Calculated properties

In3SnO6 in R-3; r2SCAN; bulk modulus: 152 GPa
beta-LiGaO2; PBEsol; bulk modulus: 90 GPa